DFT results

Q: What does BLYP give for the (10-10) hexagonal Sr5Mg surface (P-62m) (d_slab = 6.1 Å) (remark: doubtful)?
A: The electronic DOS in a window of about ±0.2 eV centered on the Fermi energy is 0.610 states/eV per atom.